First-principles data

1. YHfFe4 in F-43m, #216: PET-OMat-S (machine-learned potential) conventional cell volume 356.3 Å³, number of formula units Z 4
2. Y2Au2Hg3 in C2/m: DFT-r2SCAN conventional cell volume 318.6 Å³, number of formula units Z 2, volume per atom 22.76 Å³